Computed values

compound & space group & method & Fröhlich effective mass for holes [mₑ] & electron effective mass in the Fröhlich model [mₑ] \\
\hline
marcasite-type ruthenium ditelluride & - & r2SCAN & 0.42 & 0.90 \\
platinum(II) sulfide & P42/mmc & r2SCAN & 1.1 & 1.1 \\